Computed values

According to a thermal average over PBEsol's bands (fitted to HSE06's), orthorhombic distrontium silicide (Pnma) (carriers: both) has an electrons' conductivity mass on HSE06's bands of 0.278 mₑ.
At the a thermal average over PBEsol's bands (fitted to HSE06's) level, CdZnSeS (R3m) shows an electrons' conductivity mass on HSE06's bands of 0.167 mₑ.